{"formula": "tetragonal RbLiCdTe2", "sg": "I-4m2", "xc": "r2SCAN+rVV10", "volume of the unit cell [Å³]": 317.3, "number of atoms in the cell": 10, "volume per atom [Å³]": 31.73}
{"formula": "orthorhombic Sr2CaWO6", "sg": "Pmmn", "xc": "MACE-MPA-0 (machine-learned potential)", "unit cell volume (Z = 2) [Å³]": 298.3}
{"formula": "monoclinic Ca2Pt2Bi", "sg": "C2/c", "xc": "r²SCAN", "volume of the conventional unit cell [Å³]": 463.2, "number of atoms in the cell": 20}
{"formula": "1T-HfTe2", "sg": "P-3m1", "xc": "MS2", "unit cell volume [Å³]": 89.94, "number of formula units Z": 1, "volume per atom [Å³]": 29.98}
{"formula": "VNi6Sb", "sg": "P4/mmm", "xc": "r²SCAN", "conventional cell volume [Å³]": 94.00, "number of formula units Z": 1}
{"formula": "monoclinic ScBAl2N4", "sg": "Pm", "xc": "PW91", "unit cell volume [Å³]": 81.79, "number of formula units Z": 1}
{"formula": "orthorhombic LiCo2Ni", "sg": "Immm", "xc": "r²SCAN", "cell volume [Å³]": 551.0, "number of formula units Z": 12}
{"formula": "tetragonal YGa2Ge", "sg": "P4/mmm", "xc": "r²SCAN", "unit cell volume (Z = 1) [Å³]": 77.72}
{"formula": "monoclinic CaGe4O9", "sg": "C2", "xc": "r²SCAN", "unit-cell volume (28 atoms) [Å³]": 340.7}
{"formula": "tetragonal Fr2AsOF5", "sg": "I4mm", "xc": "PBEsol", "volume of the conventional unit cell (Z = 2) [Å³]": 386.8}
{"formula": "orthorhombic TaW3", "sg": "Immm", "xc": "PBEsol", "unit cell volume (8 atoms) [Å³]": 128.6}
{"formula": "monoclinic Ba2Bi2O5", "sg": "P2_1/c", "xc": "HSE06", "volume of the conventional unit cell (18 atoms) [Å³]": 344.2}
{"formula": "CsCl-type NiAl", "xc": "PBE", "unit cell volume (2 atoms) [Å³]": 24.12}
{"formula": "ScAg2Zn", "sg": "Fm-3m", "xc": "r2SCAN+D3(BJ)-ATM+SOC", "volume of the conventional unit cell (Z = 4) [Å³]": 274.6, "volume per atom [Å³]": 17.16}
{"formula": "monoclinic KAsSeS", "sg": "Cm", "xc": "r²SCAN", "cell volume [Å³]": 232.7, "number of formula units Z": 2}
{"formula": "Li2Ba3Zr(PO4)4", "sg": "P3", "xc": "r²SCAN", "cell volume V (Z = 1) [Å³]": 373.4}